crystal  space group  theory  computed band-gap energy [eV]
Sr2HgPb  Fm-3m  HSE06 hybrid DFT  0.3